DFT results

Q: What does r2SCAN meta-GGA give for ZrRh6In5 (Cmmm)?
A: The shortest Rh–In bond length is 2.78 Å and the shortest Zr–Rh bond length is 2.78 Å.

Task: estimate the r2SCAN meta-GGA result for Ba₂Mn₂OSe₂F₂ (#139).
Answer: shortest Mn–O bond length 2.12 Å, shortest Ba–F bond length 2.63 Å and shortest Mn–Se bond length 2.81 Å

Q: What does r2SCAN meta-GGA give for Sc₄Rh₂Pd (#166)?
A: The shortest Sc–Rh bond length is 2.74 Å and the shortest Sc–Pd bond length is 2.81 Å.

Task: estimate the r2SCAN meta-GGA result for Y₅RuRh₂ (#55).
Answer: shortest Y–Ru bond length 2.71 Å and shortest Y–Rh bond length 2.89 Å

Task: estimate the r2SCAN+rVV10 result for CoPd₅Se₁₂ (#12).
Answer: shortest Co–Se bond length 2.38 Å and shortest Pd–Se bond length 2.50 Å

Q: What does r2SCAN meta-GGA give for Cu₂AuAl (#59)?
A: The shortest Cu–Cu bond length is 2.57 Å, the shortest Cu–Al bond length is 2.61 Å and the shortest Au–Al bond length is 2.65 Å.

Q: What does r2SCAN+rVV10 give for Al(OH)₂Br·2H₂O (#15)?
A: The shortest O–H bond length is 0.96 Å, the shortest Al–O bond length is 1.85 Å and the shortest H–Br bond length is 2.30 Å.

Task: estimate the r2SCAN meta-GGA result for Zn₂OS (#122).
Answer: shortest Zn–O bond length 2.00 Å and shortest Zn–S bond length 2.32 Å

Q: What does r2SCAN meta-GGA give for EuGdAlO4 (I4mm)?
A: The shortest Al–O bond length is 1.85 Å, the shortest Gd–O bond length is 2.32 Å and the shortest Eu–O bond length is 2.36 Å.

Task: estimate the r2SCAN meta-GGA result for Li2O2 (R3m).
Answer: shortest O–O bond length 1.53 Å and shortest Li–O bond length 1.92 Å

Q: What does r2SCAN+rVV10 give for CsK₄CuAs₂ (#194)?
A: The shortest Cu–As bond length is 2.32 Å, the shortest K–As bond length is 3.26 Å and the shortest Cs–Cu bond length is 3.34 Å.

Q: What does r2SCAN meta-GGA give for MgIn₆Sn (#123)?
A: The shortest In–In bond length is 3.26 Å, the shortest In–Sn bond length is 3.26 Å and the shortest Mg–In bond length is 3.26 Å.